compound, symmetry, theory, result
Co2H3O9P3Pb, Cm, r²SCAN+U, phonon contribution to the entropy (T = 50 K) 34 J/(mol K); phonon contribution to the entropy (T = 100 K) 99 J/(mol K); phonon contribution to the entropy (T = 200 K) 225 J/(mol K); phonon contribution to the entropy (T = 298 K) 324 J/(mol K); phonon contribution to the entropy (T = 600 K) 549 J/(mol K); phonon contribution to the entropy (T = 1000 K) 747 J/(mol K)
Ta-Ti-Co compound TaTi3Co12, Immm, PBEsol+DMFT, coefficient of the T-linear term in the electronic heat capacity 130.70 mJ/(mol K²)
C3Mo4Si, Pmm2, PBEsol+DMFT, coefficient of the T-linear term in the electronic heat capacity 7.072 mJ/(mol K²)
SrCaRuO4, I4mm, DFT (r2SCAN), distance to the convex hull 61 meV atom⁻¹; cohesion energy 5.41 eV/atom; D(EF) 0.24 per eV per atom; band value of the electronic specific heat coefficient 3.92 mJ/(mol K²); density 5.28 g/cc